Computed values

Mg2Pd3Ag [Cmmm] / r2SCAN meta-GGA / energy above hull 0.0 meV/atom / cohesive energy 3.64 eV/atom / states at Fermi level 0.24 per eV per atom / unenhanced Sommerfeld coefficient 3.36 mJ/(mol K²) / density 8.36 g/cm³
CaMg6Ag6 [Immm] / r2SCAN meta-GGA / energy above hull 49 meV/atom / cohesive energy 2.45 eV/atom / states at Fermi level 0.40 per eV per atom / unenhanced Sommerfeld coefficient 12.1 mJ/(mol K²) / density 5.28 g/cm³